DFT results

crystal; space group; lab value; method; remark; bulk elastic modulus [GPa]
monoclinic Na3Mg2SbS6; C2/m; -; r2SCAN meta-GGA; -; 50
orthorhombic PbBi2S4; Pnma; bulk modulus 51 GPa (galenobismutite, single crystal, third-order Birch-Murnaghan fit to 20.9 GPa, X-ray diffraction under pressure); BLYP; it relaxed far from the starting structure; 20
orthorhombic B2NP; Pmn2_1; -; GFN1-xTB (tight binding); -; 230
tetragonal TaCo2B2; I4/mmm; -; r2SCAN meta-GGA; -; 316
triclinic Bi12MoSb11Te36; P1; -; r2SCAN+rVV10; -; 34
monoclinic Au2GeP3; P2/c; -; r2SCAN meta-GGA; -; 89
rhombohedral FeCoPd5; R3m; -; PET-OMat-S (machine-learned potential); -; 156
cubic Mo6PtCu; Pm-3; -; PET-OMAD-S (machine-learned potential); -; 250
hexagonal Ti2NbB6; P6/mmm; -; r2SCAN meta-GGA; -; 274
tetragonal CaAgYZn; P4mm; -; PET-OMat-S (machine-learned potential); -; 45
tetragonal Al4NP2As; P-4m2; -; GFN1-xTB (tight binding); -; 73
hexagonal Zr3NiRh2Ga3; P-62m; -; r2SCAN meta-GGA; -; 160
hexagonal HfW4C5; P6_3/mmc; -; r2SCAN meta-GGA; -; 365
orthorhombic Ca2NiPtP2; Pmc2_1; -; r2SCAN meta-GGA; -; 99
monoclinic KYb(CO3)2; C2/c; -; r2SCAN meta-GGA; -; 64
ThCr2Si2-type LaIr2Si2; -; -; r2SCAN meta-GGA; -; 156
orthorhombic LuAlO3; Imma; -; r2SCAN meta-GGA; -; 211
cubic Pd3Se4; Fd-3m; -; r2SCAN meta-GGA; -; 96
monoclinic Co5Cu; P2/m; -; PET-OMat-S (machine-learned potential); -; 180
tetragonal Sc4SnSe3; I4/mmm; -; r2SCAN meta-GGA; -; 79
tetragonal Sr2MgGa3Ge4; P-4m2; -; r2SCAN meta-GGA; -; 56
Mg2Cu2In; P4/mbm; -; r2SCAN meta-GGA; -; 71
tetragonal La2Cu4Ga3Sn; P-4m2; -; r2SCAN meta-GGA; -; 91
tetragonal MnPd3Ni12; P4/mmm; -; PET-OMat-S (machine-learned potential); -; 183